Computed values

Within PBE, YScO3 (yttrium scandium oxide) (#10) is found to have a unit cell volume of 126.2 Å³ and a number of formula units Z of 2.
Within r2SCAN+U, Tl2Ba5Mn5(SO4)12 (P2) is found to have a unit cell volume (Z = 1) of 1038 Å³.
Within r2SCAN, ScNiPb (Pnma) is found to have a unit cell volume (12 atoms) of 226.3 Å³ and a volume per atom of 18.86 Å³.
Within LDA, α-Zr is found to have a unit cell volume of 43.59 Å³ and a number of atoms in the cell of 2.
Zr4ZnInN2 (zirconium zinc indium nitride) (#187) was studied in SevenNet-0 (machine-learned potential), where its unit cell volume equals 136.6 Å³ and its number of formula units Z equals 1.
Within PET-OMat-S (machine-learned potential), NaMnO2 (P-1) is found to have a unit cell volume (4 atoms) of 45.36 Å³.
Ba2CuSi (barium copper silicide) (#160) was studied in r2SCAN, where its unit cell volume (hexagonal axes, Z = 3) equals 448.1 Å³.
Within TPSSh, MgCdO2 (I-42d) is found to have a unit cell volume of 224.4 Å³, a number of formula units Z of 4 and a volume per atom of 14.02 Å³.
CdCN2 (R-3m) was studied in r2SCAN, where its unit cell volume (hexagonal axes) equals 158.3 Å³ and its number of formula units Z equals 3.
Within PBEsol, NaCuHgSiS4 (#82) is found to have a unit cell volume of 337.8 Å³ and a number of atoms in the cell of 16.
Within r2SCAN, AlAsTe (#198) is found to have a unit cell volume (12 atoms) of 276.4 Å³.
Within PBE, LaAuCd intermetallic (#189) is found to have a unit cell volume (Z = 3) of 231.1 Å³ and a volume per atom of 25.68 Å³.